{"formula": "galena (PbS)", "xc": "PBEsol", "mean linear thermal expansion coefficient at 300 K [10⁻⁶/K]": 18.47, "mean Grüneisen parameter at 300 K": 2.136, "heat capacity at constant pressure at 300 K [J/(mol K)]": 50.00, "entropy at 298.15 K [J/(mol K)]": 88.54, "lab value": "linear thermal expansion coefficient = 20.3 10⁻⁶/K (300 K), Grüneisen parameter = 1.94 (derived from expansion, compressibility and heat capacity), heat capacity = 49.6 J/(mol K) (galena, 273 K), standard entropy = 91.3 J/(mol K) (cubic, 298 K)"}
{"formula": "Se4TaTl3", "sg": "I-43m", "xc": "PBEsol, quasi-harmonic to first order, at constant pressure, with the electrons' part, if any", "heat capacity at constant pressure at 300 K by PBEsol [J/(mol K)]": 200.8}